First-principles data

Formula	Space group	Theory	Result
MgPd₂Bi	Fm3̄m	DFT (r2SCAN)	distance to the convex hull 57 meV atom⁻¹; cohesive energy of the solid 3.50 eV/atom; DOS at EF 0.33 per eV per atom; band-structure Sommerfeld coefficient γ_band 3.12 mJ/(mol K²); D_calc 10.11 g/cm³; formation energy per atom including spin-orbit coupling -0.396 eV/atom
La₂₁Mn₈Si₇C₁₂	Fm3̄m	DFT (r2SCAN)	distance to the convex hull 0.0 meV atom⁻¹; cohesive energy of the solid 5.28 eV/atom; DOS at EF 0.45 per eV per atom; band-structure Sommerfeld coefficient γ_band 50.9 mJ/(mol K²); D_calc 5.79 g/cm³
Mn₅CoNi	R3m	PBEsol+DMFT	Sommerfeld coefficient γ 38.829 mJ/(mol K²)
Ta₃FeRu₂	Cmmm	DFT (r2SCAN)	distance to the convex hull 20 meV atom⁻¹; cohesive energy of the solid 7.16 eV/atom; DOS at EF 0.47 per eV per atom; band-structure Sommerfeld coefficient γ_band 6.72 mJ/(mol K²); D_calc 14.43 g/cm³; formation energy per atom including spin-orbit coupling -0.313 eV/atom
Ca8Pd3Au2	Cmmm	DFT (r2SCAN)	distance to the convex hull 51 meV atom⁻¹; cohesive energy of the solid 3.36 eV/atom; DOS at EF 0.39 per eV per atom; band-structure Sommerfeld coefficient γ_band 12.0 mJ/(mol K²); D_calc 4.81 g/cm³; formation energy per atom including spin-orbit coupling -0.608 eV/atom
HfZr3N4	Pmmm	DFT (r2SCAN)	softest optical mode frequency at q = 0 (negative if unstable) 119.5 1/cm; average linear thermal expansion coefficient at 300 K 6.528 ppm/K; average Grüneisen parameter at 300 K 1.888; Cp at 300 K 162.08 J/(mol K); entropy at 298.15 K 163.60 J/(mol K)
Sc2CdN	Pmmn	r²SCAN, quasi-harmonic to first order, at constant pressure, with the electrons' part, if any	heat capacity at constant pressure at 300 K (r2SCAN) 88.4 J/(mol K)
ZrTaNi	Fmmm	DFT (r2SCAN)	distance to the convex hull 51 meV atom⁻¹; cohesive energy of the solid 6.36 eV/atom; DOS at EF 0.77 per eV per atom; band-structure Sommerfeld coefficient γ_band 5.43 mJ/(mol K²); D_calc 11 g/cm³; formation energy per atom including spin-orbit coupling -0.261 eV/atom
UZrS3	Pnma	DFT (r2SCAN)	distance to the convex hull 59 meV atom⁻¹; cohesive energy of the solid 5.85 eV/atom; DOS at EF 0.38 per eV per atom; band-structure Sommerfeld coefficient γ_band 4.45 mJ/(mol K²); D_calc 6.94 g/cm³; formation energy per atom including spin-orbit coupling -1.833 eV/atom
La₃Pd₄As₄	Immm	DFT (r2SCAN)	distance to the convex hull 35 meV atom⁻¹; cohesive energy of the solid 4.80 eV/atom; DOS at EF 0.35 per eV per atom; band-structure Sommerfeld coefficient γ_band 9.2 mJ/(mol K²); D_calc 8.11 g/cm³
Zr₅Sn₃	P6₃/mcm	DFT (r2SCAN)	isochoric heat capacity CV at T = 50 K 63.2 J/(mol K); isochoric heat capacity CV at T = 100 K 136.8 J/(mol K); isochoric heat capacity CV at T = 200 K 180.0 J/(mol K); isochoric heat capacity CV at T = 298 K 190.4 J/(mol K); isochoric heat capacity CV at T = 600 K 196.8 J/(mol K); isochoric heat capacity CV at T = 1000 K 198.4 J/(mol K)
ZrCo2As2	I4/mmm	PBEsol+DMFT	Sommerfeld coefficient γ 32.305 mJ/(mol K²)